Q: What does r2SCAN give for KSrPuO4 (Cm, No. 8)?
A: The valence band effective density of states Nv at 300 K is 2.5e+20 cm^-3, the splitting between the top valence band and the next same-spin band is 0.26 eV and the absolute VBM↑–VBM↓ separation is 0.20 eV.

Q: What does TASK give for HfTa2TiO8 (P2/m) (at 7.5 GPa)?
A: The magnetization M is 0.2 μB/atom.

Q: What does r²SCAN+rVV10 give for KYGeS4 (P21, No. 4) (at T = 600 K)?
A: The v_median of heat carriers along the axis of largest κ is 1.9 km/s and the median heat-carrier lifetime in the most thermally conductive direction is 3.0 ps.

Q: What does r2SCAN give for a random alloy of Lu2Ru1.75Ti0.25O7 (Fd-3m)?
A: The ΔE_mix is 3.8 meV/atom, the solid-solution interaction parameter W is 0.192 eV per shared site, the total spin moment per atom is 0.00 μB/atom, the ρ_calc is 8.53 g/cc and the excess volume relative to Vegard's law is 0.0 %.